{"formula": "FeGeOS", "sg": "Pca2₁, No. 29", "xc": "r²SCAN", "vibrational free energy (50 K) [meV/atom]": 42, "vibrational free energy (100 K) [meV/atom]": 39, "vibrational free energy (200 K) [meV/atom]": 22, "vibrational free energy (298 K) [meV/atom]": -4, "vibrational free energy (600 K) [meV/atom]": -124, "vibrational free energy (1000 K) [meV/atom]": -342}
{"formula": "C₄H₂N₃O₄Rb", "sg": "P2₁/c, No. 14", "xc": "r2SCAN+rVV10", "vibrational free energy (50 K) [meV/atom]": 151, "vibrational free energy (100 K) [meV/atom]": 149, "vibrational free energy (200 K) [meV/atom]": 140, "vibrational free energy (298 K) [meV/atom]": 127, "vibrational free energy (600 K) [meV/atom]": 63, "vibrational free energy (1000 K) [meV/atom]": -65}
{"formula": "ordered GaSb₀.₅As₀.₅", "sg": "I-42d, No. 122", "xc": "r2SCAN+rVV10", "vibrational free energy (50 K) [meV/atom]": 30, "vibrational free energy (100 K) [meV/atom]": 25, "vibrational free energy (200 K) [meV/atom]": 5, "vibrational free energy (298 K) [meV/atom]": -26, "vibrational free energy (600 K) [meV/atom]": -165, "vibrational free energy (1000 K) [meV/atom]": -408}
{"formula": "Y₃InO₆ (yttrium indium oxide)", "sg": "Cmc2₁, No. 36", "xc": "r²SCAN", "vibrational free energy (50 K) [meV/atom]": 59, "vibrational free energy (100 K) [meV/atom]": 57, "vibrational free energy (200 K) [meV/atom]": 47, "vibrational free energy (298 K) [meV/atom]": 30, "vibrational free energy (600 K) [meV/atom]": -62, "vibrational free energy (1000 K) [meV/atom]": -241}
{"formula": "BiGeTe3", "sg": "C2/m", "xc": "r2SCAN+rVV10", "vibrational free energy (50 K) [meV/atom]": 14, "vibrational free energy (100 K) [meV/atom]": 5, "vibrational free energy (200 K) [meV/atom]": -29, "vibrational free energy (298 K) [meV/atom]": -75, "vibrational free energy (600 K) [meV/atom]": -261, "vibrational free energy (1000 K) [meV/atom]": -567}
{"formula": "Bi₂Ge₃Te₆", "sg": "R3m, No. 160", "xc": "r2SCAN+rVV10", "vibrational free energy (50 K) [meV/atom]": 16, "vibrational free energy (100 K) [meV/atom]": 8, "vibrational free energy (200 K) [meV/atom]": -24, "vibrational free energy (298 K) [meV/atom]": -67, "vibrational free energy (600 K) [meV/atom]": -245, "vibrational free energy (1000 K) [meV/atom]": -541}
{"formula": "SrCr₄Se₈ (strontium chromium selenide)", "sg": "R-3m, No. 166", "xc": "r2SCAN+rVV10", "vibrational free energy (50 K) [meV/atom]": 28, "vibrational free energy (100 K) [meV/atom]": 24, "vibrational free energy (200 K) [meV/atom]": 3, "vibrational free energy (298 K) [meV/atom]": -29, "vibrational free energy (600 K) [meV/atom]": -171, "vibrational free energy (1000 K) [meV/atom]": -418}
{"formula": "K₂IrF₆ (potassium iridium fluoride)", "sg": "P-3m1, No. 164", "xc": "r²SCAN", "vibrational free energy (50 K) [meV/atom]": 42, "vibrational free energy (100 K) [meV/atom]": 38, "vibrational free energy (200 K) [meV/atom]": 21, "vibrational free energy (298 K) [meV/atom]": -6, "vibrational free energy (600 K) [meV/atom]": -130, "vibrational free energy (1000 K) [meV/atom]": -352}